Crystal  Space group  Case  Theory  Remark  Result
Sc₃Zr₅N₈  R-3m  -  DFT-r2SCAN  -  heat of formation -2.06 eV/atom
LiVSeS  P-3m1  -  DFT-r2SCAN  -  calculated E_g 0.41 eV
Sb₈Se₃S₉  P-1  point defect S_Se, 2i, frac. coords. 0.1 0.87 0.94, growth conditions minimizing the defect's E_form  r²SCAN+rVV10 with HSE06 band edges  further charges may be stable  ΔH_f (E_F = E_VBM + E_g/2) -0.04 eV
Ag3SiS4  I-42m  -  r²SCAN+rVV10  -  heat of formation -0.34 eV/atom